Compound; Symmetry; Theory; Magnetization M [Bohr magnetons per atom]
Ti4Co3Rh; R-3m; r2SCAN meta-GGA; 0.44